compound	space group	case	method	result
AlCoIrNb	P42/mmc	-	PET-OMat-S (machine-learned potential)	lowest zone-center optical phonon frequency (negative if imaginary) 72.32 cm⁻¹
Ba5O15Sb4	P-3m1	-	DFT (PBEsol)	lowest zone-center optical phonon frequency (negative if imaginary) 56.06 cm⁻¹
Ni5V	C2/m	under uniaxial strain of +1% in the [001] direction	MEAM (force field)	lowest zone-center optical phonon frequency (negative if imaginary) 160.0 cm⁻¹
Ga3GeTi4Y4	I4mm	-	PET-OMat-S (machine-learned potential)	lowest zone-center optical phonon frequency (negative if imaginary) 88.29 cm⁻¹
BeCd3O4	I-42m	-	MACE-MPA-0 (machine-learned potential)	lowest zone-center optical phonon frequency (negative if imaginary) 84.99 cm⁻¹
Te	P3121	shear strain of +1.5% between the [0001] and [1-100] directions	optB88-vdW	lowest zone-center optical phonon frequency (negative if imaginary) 81.52 cm⁻¹
CsNdO2	R-3m	pressurized to 4 GPa	SevenNet-0+D3(BJ) (machine-learned potential)	lowest zone-center optical phonon frequency (negative if imaginary) 59.40 cm⁻¹
Al6CoNi2Pt3	Pm	-	MACE-MPA-0 (machine-learned potential)	lowest zone-center optical phonon frequency (negative if imaginary) 68.81 cm⁻¹
BaHfO8P2	P-3m1	(0001)-plane biaxial strain: -1.5%	DFT (r2SCAN)	lowest zone-center optical phonon frequency (negative if imaginary) -113.8 cm⁻¹; average high-frequency dielectric constant 2.854; long-wavelength refractive index n_∞ averaged over polarisation directions 1.690; double refraction (n_e − n_o) 0.018
InNi2Pd	P4/mmm	-	DFT (PBEsol)	lowest zone-center optical phonon frequency (negative if imaginary) 119.6 cm⁻¹
GaIn5P4Sb2	C222	under uniaxial strain of -0.5% in the [010] direction	hybrid DFT (HSE06)	lowest zone-center optical phonon frequency (negative if imaginary) 49.06 cm⁻¹
BiIn4Sb3	I4mm	-	DFT (LDA)	lowest zone-center optical phonon frequency (negative if imaginary) 34.13 cm⁻¹
Co4NbTa4W2Zr	Amm2	(001)-plane biaxial strain: +1.5%	DFT (r2SCAN)	lowest zone-center optical phonon frequency (negative if imaginary) 75.39 cm⁻¹
Ga3Pd2	P-3m1	-	hybrid DFT (HSE06)	lowest zone-center optical phonon frequency (negative if imaginary) 96.92 cm⁻¹
EuGe3Ni	I4mm	-	DFT (PBEsol)	lowest zone-center optical phonon frequency (negative if imaginary) 96.62 cm⁻¹
Cu2NaSe4V	P-42m	-	BLYP	lowest zone-center optical phonon frequency (negative if imaginary) 58.74 cm⁻¹